Simulation summary

formula; symmetry; theory; result
BaIn₂S₄Se₂Si; P1, No. 1; HSE06+D3; unit-cell volume (Z = 1) 250.2 Å³
zinc tin oxide ZnSnO₂; Cm, No. 8; SevenNet-l3i5+D3(BJ) (machine-learned potential); "unit-cell volume 394.9 Å³; number of atoms in the cell 24; volume per atom 16.45 Å³"